1. CrPO5 (P4/n): r2SCAN magnetic moment per formula unit 1.00 μB
2. CoRh14Pt (Amm2): r2SCAN total spin moment 0.00 μB per formula unit
3. In2ScLiCl6 (Fm-3m): r2SCAN+rVV10 total magnetic moment per formula unit 0.00 μB
4. RbCaMn2Cl8 (P-3): r2SCAN+U+rVV10 total spin moment 9.0 μB/formula unit
5. Cs2NaCuCl4 (Fddd): PBE magnetic moment per formula unit 0.00 μB
6. TaVSe5 (I4mm): PBE (remark: another spin order may be lower) net moment per formula unit 0.90 μB
7. Cu2Ag2Sn (R-3m): r2SCAN+rVV10 total magnetic moment per formula unit 0.00 μB
8. SnHfRh2 (Fm-3m): r2SCAN net magnetic moment 0.00 μB per formula unit
9. GaScN2 (Pna21): r2SCAN net moment m per formula unit 0.00 μB
10. AlV2O4 (I41md): r2SCAN+U magnetic moment per formula unit 0.00 μB
11. Ir3Co5Ti8 (I4/mmm): HSE12 (remark: another spin order may be lower) total magnetic moment 7.57 μB/formula unit
12. TcAs4 (P-1): HSE06 total magnetic moment 0.00 μB/formula unit
13. ThRuSi3 (I4mm): r2SCAN magnetic moment per formula unit 0.00 μB
14. MnCa2As2 (Cmc21): r2SCAN total magnetic moment 0.00 μB per formula unit
15. MoTiH3 (P4/nmm): r2SCAN magnetic moment 0.00 μB/formula unit
16. Sb3Te5 (P2/c): r2SCAN+rVV10 net magnetic moment 0.00 μB per formula unit